Calculated properties

GaAlNP in P3m1 by DFT (PBE) → unit cell volume 125.6 Å³, number of formula units Z 2
NdHfAl2 in P21/m by DFT (r2SCAN) → cell volume V 1395 Å³, number of formula units Z 16
CaCsH2F in #123 by SOGGA → conventional cell volume 92.07 Å³, number of atoms in the cell 5, volume per atom 18.41 Å³
Sn2SiGe5 in #8 by DFT (PBEsol) → unit cell volume 401.7 Å³, number of formula units Z 2
Al2Si8C7N3 in #115 by DFT (r2SCAN) → cell volume V 204.2 Å³, number of atoms in the cell 20
AlGa3O6 in #146 by DFT (PBEsol) → volume of the conventional unit cell (hexagonal axes, 30 atoms) 283.2 Å³
BaCuSn in P4/nmm by HISS+SOC → cell volume V 175.0 Å³, number of atoms in the cell 6, volume per atom 29.16 Å³
GeSi9 in #82 by DFT (LDA) → cell volume V (20 atoms) 395.2 Å³, volume per atom 19.76 Å³
ZrSi in Cmmm by DFT (PBEsol) → unit cell volume 70.08 Å³, number of atoms in the cell 4, volume per atom 17.52 Å³
CoAg2Mo in #63 by DFT (PBEsol) → volume of the unit cell (16 atoms) 236.8 Å³
Ta2Zr3Nd in #14 by DFT (r2SCAN) → conventional cell volume (Z = 12) 1685 Å³
ZnPb2TeO6 in #225 by hybrid DFT (HSE06) → unit cell volume 512.8 Å³, number of atoms in the cell 40, volume per atom 12.82 Å³
selenium (Se) in #12 by r2SCAN+D4 → unit cell volume 135.0 Å³, number of atoms in the cell 6
Mg2CaAs2 in #164 by DFT (LDA) → cell volume (Z = 1) 110.5 Å³
ZnMg3Se4 in #38 by DFT (r2SCAN) → volume of the conventional unit cell 424.2 Å³, number of atoms in the cell 16
Al2Ga2SrBa in #99 by SevenNet-0 (machine-learned potential) → unit cell volume 164.8 Å³, number of formula units Z 1
strontium aluminate (SrAl2O4) in #4 by PBE0 → unit-cell volume (Z = 4) 384.7 Å³
AlB2-type zirconium diboride in #191 by vdW-DF-cx → conventional cell volume 30.58 Å³, number of formula units Z 1
Ti2BaPbO6 in #123 by MACE-MPA-0 (machine-learned potential) → unit-cell volume (10 atoms) 128.5 Å³
SnHgCu2S4 in #121 by optPBE-vdW → volume of the unit cell (Z = 2) 358.5 Å³
alpha-sodium disulfide in #189 by DFT (r2SCAN) → unit cell volume (12 atoms) 264.3 Å³
Ni9Mn2Hf in #123 by DFT (r2SCAN) → unit cell volume 140.3 Å³, number of atoms in the cell 12
NbTaK2O6 in #6 by PET-MAD-S 1.6+D3(BJ) (machine-learned potential) → unit cell volume 127.9 Å³, number of atoms in the cell 10
Ga2BPAs2 in #44 by DFT (PBEsol) → volume of the conventional unit cell (12 atoms) 220.8 Å³, volume per atom 18.40 Å³